formula & space group & case & functional & remark & heat of solution ΔH$_{sol}$ from the pure element [eV] \\
\hline
β1-Cu3Al & Fm-3m & dilute Sr solute & r2SCAN meta-GGA & it replaces Al; with a chemical potential of -0.61 eV for the replaced atom & 3.01 \\
L12 titanium trialuminide & - & dilute solid solution of nickel & r2SCAN meta-GGA & it replaces Al; with a chemical potential of -0.22 eV for the replaced atom & -1.39 \\
Pt$_{2}$ZrGa & Cmcm, #63 & dilute solid solution of palladium & r2SCAN meta-GGA & it replaces Pt; with a chemical potential of -0.98 eV for the replaced atom & -0.56 \\
Co$_{2}$FeAl & Fm-3m, #225 & dilute solid solution of hafnium & r2SCAN meta-GGA & it replaces Fe; with a chemical potential of -0.5 eV for the replaced atom & -0.42 \\